Computed values

* EuScAs in #139: r²SCAN quadrupole coupling size (Sc) 6.22 MHz, highest NQR line (Sc) 1.21 MHz, field gradient Vzz (As) -0.64 ×10²¹ V/m², field gradient's asymmetry (As) 0.00, quadrupole coupling size (As) 4.79 MHz, highest NQR line (As) 2.40 MHz
* NdAsS in Pnma: r²SCAN quadrupole coupling size (S) 4.09 MHz, highest NQR line (S) 2.07 MHz
* Y3Bi2S in #164: r2SCAN+rVV10 quadrupole coupling size (S) 4.78 MHz, highest NQR line (S) 2.39 MHz
* C8H9F8N4NiSb in #129: r2SCAN+rVV10 quadrupole coupling size (N) 3.60 MHz, highest NQR line (N) 3.10 MHz
* cobalt antimony sulfide (CoSbS) in #61: r²SCAN quadrupole coupling size (Sb) 473 MHz, highest NQR line (Sb) 141 MHz, field gradient Vzz (S) 4.83 ×10²¹ V/m², field gradient's asymmetry (S) 0.44, quadrupole coupling size (S) 8.10 MHz, highest NQR line (S) 4.18 MHz
* Sr2Pd4ZnSn3 in #115: r²SCAN quadrupole coupling size (Zn) 11.1 MHz, highest NQR line (Zn) 3.33 MHz
* Pd6SnTeS in I4mm: r²SCAN quadrupole coupling size (S) 3.83 MHz, highest NQR line (S) 1.91 MHz
* Na3NiMn3S8 in #166: r²SCAN quadrupole coupling size (Ni) 12.7 MHz, highest NQR line (Ni) 6.42 MHz, field gradient Vzz (Mn) 1.48 ×10²¹ V/m², field gradient's asymmetry (Mn) 0.46, quadrupole coupling size (Mn) 11.8 MHz, highest NQR line (Mn) 3.41 MHz
* LaRh2Zn2B in #123: r²SCAN quadrupole coupling size (B) 1.49 MHz, highest NQR line (B) 0.744 MHz
* CaScZn4 in #47: r²SCAN quadrupole coupling size (Sc) 9.39 MHz, highest NQR line (Sc) 2.00 MHz
* GdCoB4 in #55: r²SCAN quadrupole coupling size (Co) 58.8 MHz, highest NQR line (Co) 12.4 MHz
* Y8BSe4S3 in #166: r²SCAN quadrupole coupling size (S) 1.16 MHz, highest NQR line (S) 0.584 MHz
* LaPdAl2Ge in I4mm: r²SCAN quadrupole coupling size (Pd) 25.6 MHz, highest NQR line (Pd) 7.69 MHz, field gradient Vzz (Al) 2.85 ×10²¹ V/m², field gradient's asymmetry (Al) 0.43, quadrupole coupling size (Al) 10.1 MHz, highest NQR line (Al) 2.93 MHz
* ScRu2Al in Imm2: r²SCAN quadrupole coupling size (Al) 4.56 MHz, highest NQR line (Al) 1.36 MHz
* LaIrIn2Bi in #123: r2SCAN+rVV10 quadrupole coupling size (In) 788 MHz, highest NQR line (In) 131 MHz, field gradient Vzz (Bi) 30.4 ×10²¹ V/m², field gradient's asymmetry (Bi) 0.00, quadrupole coupling size (Bi) 311 MHz, highest NQR line (Bi) 51.8 MHz
* MgPtZn in #189: r²SCAN quadrupole coupling size (Zn) 8.36 MHz, highest NQR line (Zn) 2.49 MHz
* NaMgPSO3·9H2O in #4: r2SCAN+rVV10 quadrupole coupling size (S) 25.8 MHz, highest NQR line (S) 12.9 MHz
* Ta2MoB6 in #191: r²SCAN quadrupole coupling size (Mo) 0.792 MHz, highest NQR line (Mo) 0.237 MHz, field gradient Vzz (B) -0.25 ×10²¹ V/m², field gradient's asymmetry (B) 0.55, quadrupole coupling size (B) 0.249 MHz, highest NQR line (B) 0.131 MHz
* BaCaAg3 in #63: r²SCAN quadrupole coupling size (Ca) 0.318 MHz, highest NQR line (Ca) 0.064 MHz
* SrNiGa in #129: r²SCAN quadrupole coupling size (Ni) 7.86 MHz, highest NQR line (Ni) 3.93 MHz, field gradient Vzz (Ga) 3.18 ×10²¹ V/m², field gradient's asymmetry (Ga) 0.00, quadrupole coupling size (Ga) 13.2 MHz, highest NQR line (Ga) 6.58 MHz
* Co5Ga2As in #55: r²SCAN quadrupole coupling size (As) 78.3 MHz, highest NQR line (As) 40.5 MHz
* Sr2Pd2Cu in Immm: r²SCAN quadrupole coupling size (Pd) 198 MHz, highest NQR line (Pd) 53.4 MHz, field gradient Vzz (Cu) 4.92 ×10²¹ V/m², field gradient's asymmetry (Cu) 0.96, quadrupole coupling size (Cu) 26.2 MHz, highest NQR line (Cu) 15.0 MHz
* (NO)(SO3Cl) in P21/c: r2SCAN+rVV10 quadrupole coupling size (S) 11.4 MHz, highest NQR line (S) 5.75 MHz, field gradient Vzz (Cl) 27.5 ×10²¹ V/m², field gradient's asymmetry (Cl) 0.40, quadrupole coupling size (Cl) 54.4 MHz, highest NQR line (Cl) 27.9 MHz
* MgZn2Cr3O8 in #166: r2SCAN+U quadrupole coupling size (Zn) 2.02 MHz, highest NQR line (Zn) 0.606 MHz, field gradient Vzz (Cr) -2.10 ×10²¹ V/m², field gradient's asymmetry (Cr) 0.94, quadrupole coupling size (Cr) 7.62 MHz, highest NQR line (Cr) 4.33 MHz
* NbVMn4 in #216: r²SCAN quadrupole coupling size (V) 0.897 MHz, highest NQR line (V) 0.192 MHz, field gradient Vzz (Mn) -1.95 ×10²¹ V/m², field gradient's asymmetry (Mn) 0.36, quadrupole coupling size (Mn) 15.5 MHz, highest NQR line (Mn) 4.55 MHz